Calculated properties

Ca2Pd4Ge3 (Cmce, #64) / DFT (r2SCAN) / nearest neighbours (Pd–Ge) 2.55 Å / nearest neighbours (Ca–Pd) 2.98 Å